Computed values

compound & symmetry & theory & result \\
\hline
Fe5Ni2Li5O12 & Cm, monoclinic & r2SCAN+U & cell volume (Z = 2) 428.2 Å³ \\
BaB2HfO6 & R-3c & DFT (r2SCAN) & unit cell volume (hexagonal axes) 781.2 Å³; number of formula units Z 6 \\